Calculated properties

compound	space group	functional	result
tetragonal BaSr3Bi2S	I4mm	hybrid DFT (HSE06)	conventional cell volume 546.6 Å³; number of atoms in the cell 14; volume per atom 39.04 Å³
rhombohedral HgZnTe2	R3m	DFT-PBE	conventional cell volume (hexagonal axes) 394.3 Å³; number of atoms in the cell 12; volume per atom 32.86 Å³